DFT results

With DFT (r2SCAN), we obtain for Ga6Au3Y2 in No. 189 an electrons per atom (filled shells, Y 4d) of 2.0, a band centre from the Fermi level (filled shells, Y 4d) of -2.56 eV, an electrons per atom (filled shells, Au 5d) of 9.5, a band centre from the Fermi level (filled shells, Au 5d) of -5.59 eV, an electrons per atom (filled shells, Ga 4s) of 1.1 and a band centre from the Fermi level (filled shells, Ga 4s) of -6.66 eV.

With DFT (r2SCAN), we obtain for VCa2N3 in No. 64 (remark: has imaginary modes) a most imaginary phonon frequency of -82 cm-1 and a highest phonon frequency of 997 cm-1.